## orthorhombic N6 Ti3 W2 (Cmmm)
DFT-r2SCAN results
unit cell volume: 223.7 Å³
number of formula units Z: 2

## rhombohedral Cu1 O1 Sc3 (R-3c)
r²SCAN+rVV10 results
conventional cell volume (hexagonal axes): 474.0 Å³
number of atoms in the cell: 30

## CuAu-ordered CuInS2 (P-4m2)
DFT-HSE06 results
cell volume V (Z = 1): 86.08 Å³

## CsInF3 (Fm-3m)
DFT-r2SCAN results
volume of the conventional unit cell: 825.6 Å³
number of atoms in the cell: 40

## tetragonal In3 Sc2 Sr1 (P4/mmm)
DFT-r2SCAN results
unit cell volume (Z = 1): 153.2 Å³

## tetragonal lead zirconate titanate 50/50 (P4mm)
DFT-PBE results
volume of the conventional unit cell (10 atoms): 144.1 Å³

## monoclinic Ru1 Se4 (C2/m)
rev-vdW-DF2 results
volume of the conventional unit cell (Z = 2): 212.4 Å³

## tetragonal scheelite bismuth vanadium tetraoxide
DFT-r2SCAN results
unit cell volume: 304.8 Å³
number of formula units Z: 4

## cubic Nb1 Ni2 (Fd-3m)
SG4 results
volume of the unit cell: 301.0 Å³
number of atoms in the cell: 24
volume per atom: 12.54 Å³

## rhombohedral Hg1 Mg4 S1 Te4 (R3m)
DFT-PBEsol results
cell volume (hexagonal axes, 30 atoms): 938.0 Å³
volume per atom: 31.27 Å³

## MgLaScCd (F-43m)
TM results
unit cell volume (16 atoms): 415.5 Å³

## MgO (P42/mnm)
optB88-vdW results
unit cell volume (Z = 4): 99.96 Å³

## W2MoC3 (Cm)
optPBE-vdW results
unit cell volume: 127.4 Å³
number of formula units Z: 2

## rhombohedral In1 Pd5 (R32)
DFT-HSE06 results
cell volume (hexagonal axes, 18 atoms): 281.9 Å³

## tetragonal Be1 Mg3 Se4 (I-42m)
DFT-HSE06 results
conventional cell volume: 379.8 Å³
number of formula units Z: 2
volume per atom: 23.74 Å³

## monoclinic Cr2 Cu5 O8 Ti1 (C2/m)
r²SCAN+U results
cell volume: 359.7 Å³
number of formula units Z: 2
volume per atom: 11.24 Å³

## rhombohedral magnesium silicon arsenide (R-3m)
DFT-PBE results
cell volume (hexagonal axes, 12 atoms): 231.3 Å³

## LiNdTiO4 (P4/nmm)
DFT-r2SCAN results
cell volume V: 167.4 Å³
number of atoms in the cell: 14

## monoclinic P2 S6 Sr2 (P21/c)
DFT-r2SCAN results
cell volume V (Z = 2): 484.6 Å³
volume per atom: 24.23 Å³

## orthorhombic C4 O1 Zr5 (Immm)
DFT (LDA) results
cell volume V (20 atoms): 248.3 Å³

## CsKZrF6 (P312)
DFT-PBEsol results
conventional cell volume (9 atoms): 206.7 Å³

## monoclinic Al1 Ga1 In3 Sb5 (Cm)
PBE0 results
cell volume: 648.8 Å³
number of formula units Z: 2
volume per atom: 32.44 Å³

## orthorhombic Pd1 Si1 Ti1 (Pnma)
DFT-PBEsol results
volume of the unit cell: 173.4 Å³
number of atoms in the cell: 12

## GdAl3C3 (P63/mmc)
PBE+U results
volume of the conventional unit cell (Z = 2): 180.2 Å³